DFT results

| Crystal | Space group | System | Theory | Remark | Result |
|---|---|---|---|---|---|
| TiZr2C3(10-12) surface | P-3m1 | - | r²SCAN | on (10−12), N next to Zr, H to C and Zr | NH3 dissociation barrier relative to the adsorbed molecule at the r2SCAN level 0.88 eV; energy barrier for dissociating gaseous NH3 on the surface (r²SCAN) 0.03 eV; r2SCAN transition-state energy for NH3 dissociation 0.029 eV |
| Ba2MnZn2As2O2 | I4/mmm | (105) surface | r²SCAN | on (105), N next to Mn, H to Mn and O | NH3 dissociation barrier relative to the adsorbed molecule at the r2SCAN level 0.24 eV; r2SCAN transition-state energy for NH3 dissociation -0.419 eV |